Calculated properties

Sr2Mg2O(BO3)2 (R-3m); r²SCAN+rVV10; net magnetic moment 0.00 μB per formula unit
K2Co3TiF12 (R-3m); PBE+U (remark: another spin order may be lower); net magnetic moment 9.0 μB per formula unit
CoMnO2 (P21/c); HSE06; net magnetic moment 0.00 μB per formula unit
FeScGeSe5 (R3m); r²SCAN+rVV10 (remark: the magnetic order is undecided); net magnetic moment 0.00 μB per formula unit